Simulation summary

BaSnN2 (I-42d)
functional: DFT (r2SCAN)
single-crystal elastic constant C11: 196 GPa
single-crystal elastic constant C12: 64.0 GPa
single-crystal elastic constant C13: 67.6 GPa
single-crystal elastic constant C33: 82.2 GPa
single-crystal elastic constant C44: 45.2 GPa
single-crystal elastic constant C66: 16.5 GPa

K2TeS3 (P21/c)
functional: r2SCAN+rVV10
single-crystal elastic constant C46: -1.8 GPa

silver orthovanadate (Ag$_{3}$VO$_{4}$) (C2/c)
functional: DFT (r2SCAN)
single-crystal elastic constant C46: 7.5 GPa

Ni$_{2}$TaTi$_{3}$ (P4/mmm)
functional: DFT (r2SCAN)
single-crystal elastic constant C11: 233 GPa
single-crystal elastic constant C12: 104 GPa
single-crystal elastic constant C13: 154 GPa
single-crystal elastic constant C33: 172 GPa
single-crystal elastic constant C44: 71.1 GPa
single-crystal elastic constant C66: 30.0 GPa

SnZr$_{6}$N (R$\bar{3}$)
functional: DFT (r2SCAN)
single-crystal elastic constant C11: 195 GPa
single-crystal elastic constant C12: 75.0 GPa
single-crystal elastic constant C13: 77.6 GPa
single-crystal elastic constant C33: 213 GPa
single-crystal elastic constant C44: 52.9 GPa
single-crystal elastic constant C14: 8.3 GPa

AlMg$_{14}$La (Amm2)
functional: DFT (r2SCAN)
single-crystal elastic constant C11: 76.5 GPa
single-crystal elastic constant C12: 18.9 GPa
single-crystal elastic constant C13: 21.9 GPa
single-crystal elastic constant C22: 73.6 GPa
single-crystal elastic constant C23: 30.6 GPa
single-crystal elastic constant C33: 59.1 GPa

Ca3ZnCoO6 (C2/c)
functional: r2SCAN+U
single-crystal elastic constant C11: 242 GPa
single-crystal elastic constant C12: 77.8 GPa
single-crystal elastic constant C13: 115 GPa
single-crystal elastic constant C22: 233 GPa
single-crystal elastic constant C23: 90.0 GPa
single-crystal elastic constant C33: 211 GPa

lead hydroxyiodide (Pb(OH)I) (Pnma)
functional: DFT (r2SCAN)
single-crystal elastic constant C11: 35.4 GPa
single-crystal elastic constant C12: 16.7 GPa
single-crystal elastic constant C13: 16.5 GPa
single-crystal elastic constant C22: 53.0 GPa
single-crystal elastic constant C23: 15.8 GPa
single-crystal elastic constant C33: 39.5 GPa

CoAg$_{6}$F$_{12}$ (P$\bar{1}$)
functional: r2SCAN+U
single-crystal elastic constant C45: 1.6 GPa
single-crystal elastic constant C46: 2.2 GPa
single-crystal elastic constant C56: 0.7 GPa

yttrium oxyborate (Y$_{3}$BO$_{6}$) (Cmc2$_{1}$)
functional: DFT (r2SCAN)
single-crystal elastic constant C11: 271 GPa
single-crystal elastic constant C12: 74.5 GPa
single-crystal elastic constant C13: 104 GPa
single-crystal elastic constant C22: 226 GPa
single-crystal elastic constant C23: 94.1 GPa
single-crystal elastic constant C33: 313 GPa

Co$_{25}$Ba$_{6}$S$_{27}$ (P$\bar{1}$)
functional: DFT (r2SCAN)
single-crystal elastic constant C45: -0.8 GPa
single-crystal elastic constant C46: 0.0 GPa
single-crystal elastic constant C56: -0.2 GPa

ordered Mg$_{0.5}$Zn$_{0.5}$F$_{2}$ (Pnc2)
functional: DFT (r2SCAN)
single-crystal elastic constant C44: 60.3 GPa
single-crystal elastic constant C55: 40.9 GPa
single-crystal elastic constant C66: 51.7 GPa

Pd$_{2}$AgTe$_{4}$ (P2/m)
functional: r2SCAN+rVV10
single-crystal elastic constant C46: 4.8 GPa

EuOs4Sb12 (Im-3)
functional: r2SCAN+rVV10
single-crystal elastic constant C11: 218 GPa
single-crystal elastic constant C12: 57.4 GPa
single-crystal elastic constant C44: 44.3 GPa

Pt$_{6}$Ni$_{2}$Nb (C2/m)
functional: DFT (r2SCAN)
single-crystal elastic constant C44: 129 GPa
single-crystal elastic constant C55: 94.3 GPa
single-crystal elastic constant C66: 115 GPa
single-crystal elastic constant C15: 5.7 GPa
single-crystal elastic constant C25: -1.5 GPa
single-crystal elastic constant C35: 11.6 GPa

SnCrS$_{3}$ (P2$_{1}$/m)
functional: r2SCAN+rVV10
single-crystal elastic constant C11: 144 GPa
single-crystal elastic constant C12: 36.3 GPa
single-crystal elastic constant C13: 19.1 GPa
single-crystal elastic constant C22: 134 GPa
single-crystal elastic constant C23: 17.2 GPa
single-crystal elastic constant C33: 42.0 GPa